K3SbSe4 [R3c] by r²SCAN and r²SCAN+rVV10 -> electronic dielectric constant 4.41, ε_ion 2.96, index of refraction (n) 2.10, optical birefringence 0.020, optical reflectivity at photon energies below Eg 0.126, αel 31.9 Å³ per formula unit
NbMoSi4C6 [P3m1] by PBEsol -> lowest zone-center optical phonon frequency (negative if imaginary) 32.57 1/cm
Pb3Bi2Po2S4 [R-3m] by HSE06+D3 -> calculated minimum direct band gap 0.48 eV, calculated band gap including spin-orbit coupling 0.00 eV, mass density 8.62 g/cm^3, E_compound − E_competing phases 3 meV/atom
Ti2AgAu [Pmma] by r²SCAN -> Ti 3d orbital occupancy per atom 2.9, occupied Ti 3d band centre relative to EF -1.41 eV, Ag 4d orbital occupancy per atom 9.7, occupied Ag 4d band centre relative to EF -5.34 eV, Au 5d orbital occupancy per atom 9.6, occupied Au 5d band centre relative to EF -5.22 eV
Sc2Hf2O7 [Fd-3m] by r²SCAN+D3(BJ) -> lowest zone-center optical phonon frequency (negative if imaginary) -128.5 1/cm, ε∞ (isotropic average) 4.767, long-wavelength index of refraction (isotropic average) 2.183, extraordinary minus ordinary refractive index 0.000
CaMg14CoO16 [P4/mmm] by r²SCAN+U -> stiffness matrix element C11 302 GPa, stiffness matrix element C12 95.3 GPa, stiffness matrix element C13 93.1 GPa, stiffness matrix element C33 295 GPa, stiffness matrix element C44 139 GPa, stiffness matrix element C66 141 GPa
CsCaN3O6 [R3] by r²SCAN -> E_f -1.10 eV per atom
half-Heusler NdPdBi by r²SCAN+rVV10 -> E_f -1.07 eV per atom
C16H18Cs2N4O12V2 [P-1] by r²SCAN+rVV10 -> V NQCC (absolute value) 7.42 MHz, highest nuclear quadrupole resonance frequency of vanadium 1.54 MHz
Tl4USe4 [C2/m] by r²SCAN+rVV10 -> distance to the convex hull 0.0 meV/atom, atomization energy per atom 3.77 eV per atom, mass density 8.34 g/cm^3
Ag2Al [Cm] by r²SCAN -> modulus of rigidity (G) 38.3 GPa, tensile modulus 103 GPa, Poisson ratio 0.34, mass density 8.10 g/cm^3, bulk modulus −V(∂P/∂V) 107 GPa, universal anisotropy index A^U 0.14; vs experiment: Ag2Al (Mg type (hP2), P63/mmc): density 8.12 g/cm³
MnRu4Ga3 [R-3m] by PBEsol+DMFT (remark: not the ground state) -> highest long-lived on-site d-electron moment in the paramagnetic (PM) phase 2.997 Bohr magnetons, maximum equal-time d-shell moment 3.294 Bohr magnetons